tungsten disulfide (WS₂) (space group P6₃/mmc, #194), anion: S by HSE06+D3 → hydrolysis reaction energy ΔE for H₂S generation 0.68 eV per H₂O